r2SCAN+SOC run on orthorhombic Sc2S2Te (010) [Immm], 12.6 Å slab (remark: doubtful: it includes the strain energy of another functional's geometry) finished: surface energy σ = 0.42 J m⁻²
EAM (force field) run on tetragonal FeCo2Pt3Ni2 (110) [P4mm], 3.8 Å slab finished: surface energy σ = 2.45 J m⁻²
r2SCAN run on YMn2Pd9 [P4/mmm], (102) surface finished: surface energy σ = 1.72 J m⁻²
r2SCAN run on orthorhombic indium bismuthide (010) [Pmmn], 14.1 Å slab (remark: doubtful: it includes the strain energy of another functional's geometry) finished: surface energy σ = 0.42 J m⁻²
PBEsol run on tetragonal Sc4FeRh3 (100) [I4/mmm], 4.5 Å slab finished: surface energy σ = 1.79 J m⁻²
r2SCAN run on tetragonal Cu6CdFe2Sn3S12 (110) [I-4] (remark: may be polar) finished: surface energy σ = 0.48 J m⁻²
r2SCAN run on tetragonal Cu8Ge (100) [I4/mmm] finished: surface energy σ = 1.58 J m⁻²
r2SCAN run on Ba3Ta4O12 [Im-3m], (310) surface finished: surface energy σ = 1.29 J m⁻²
r2SCAN+rVV10 run on orthorhombic Y2TeSe2 (010) [Immm] finished: surface energy σ = 0.51 J m⁻²
r2SCAN run on monoclinic CsPN2 (010) [C2/c] finished: surface energy σ = 0.19 J m⁻²
PBEsol run on Ti2VSi2Ge [Cmmm], (010) surface, 12.8 Å film finished: surface energy σ = 1.27 J m⁻²
r2SCAN run on tetragonal Ba5Bi2O2 (102) [P4/mmm] (remark: may be polar) finished: surface energy σ = 0.55 J m⁻²
r2SCAN run on Zr2WO4(PO4)2 [Pbcn], (010) surface, ending in 2 O over 2 O (out of WO2), W (out of WO2) and 2 P finished: surface energy σ = 1.05 J m⁻²
r2SCAN run on rhombohedral strontium dithionate (10-11) [R-3m], alternative termination (remark: perhaps lowered by a distortion) finished: surface energy σ = 0.80 J m⁻²
LDA run on tetragonal Ag4Sn (101) [I4/m], 7.1 Å slab (remark: doubtful: it includes the strain energy of another functional's geometry) finished: surface energy σ = 1.13 J m⁻²
r2SCAN run on tetragonal NbSe4 (210) [P4/mcc] finished: surface energy σ = 0.11 J m⁻²
r2SCAN run on tetragonal Be2PdSe2S (101) [P-4m2] (remark: may be polar) finished: surface energy σ = 0.74 J m⁻²
HISS run on tetragonal Pd7AlGe2 (100) [I4/mmm], 6.0 Å slab (remark: doubtful: it includes the strain energy of another functional's geometry) finished: surface energy σ = 1.28 J m⁻²
r2SCAN+rVV10 run on columbite-type tin dioxide (111) finished: surface energy σ = 1.73 J m⁻²
r2SCAN run on tetragonal Hf2MnZn (102) [P4/mmm], top layer Hf, then MnZn finished: surface energy σ = 2.13 J m⁻²
r2SCAN+rVV10 run on orthorhombic Bi3InS6 (130) [Cmc2_1], top layer S, then BiS finished: surface energy σ = 0.45 J m⁻²
r2SCAN+U run on monoclinic Mg2NiTa2O8 (001) [C2/c] finished: surface energy σ = 1.33 J m⁻²
r2SCAN run on hexagonal Ca6Sn2Ge (10-10) [P-62m], top layer Ca, then Sn finished: surface energy σ = 0.79 J m⁻²
r2SCAN run on orthorhombic Sr2LaGeN (121) [Pnma] finished: surface energy σ = 0.75 J m⁻²
r2SCAN+rVV10 run on Pb2Sn2SeTe3 [C2/m], (010) surface, 11.1 Å film (remark: doubtful: it includes the strain energy of another functional's geometry) finished: surface energy σ = 0.51 J m⁻²
r2SCAN run on tetragonal LaPdGe (001) [P4/nmm] finished: surface energy σ = 0.52 J m⁻²
r2SCAN+D3(BJ) run on monoclinic RbAgO2 (100) [C2/c], 13.1 Å slab finished: surface energy σ = 0.56 J m⁻²
r2SCAN+D4 run on rhombohedral YBiTe3 (0001) [R3m] finished: surface energy σ = 0.14 J m⁻²
r2SCAN+U run on monoclinic Ba2MnV2O8(OH) [P2_1/m], (001)-oriented surface, top layer 2 O, then Ba finished: surface energy σ = 0.67 J m⁻²
r2SCAN run on tetragonal Ta3WOs (103) [I4mm] finished: surface energy σ = 3.31 J m⁻²
r2SCAN run on cubic manganese telluride (100) [Pm-3m] (remark: perhaps lowered by a distortion) finished: surface energy σ = 0.00 J m⁻²
r2SCAN run on pyrochlore samarium zirconate (111) (remark: may be polar) finished: surface energy σ = 1.66 J m⁻²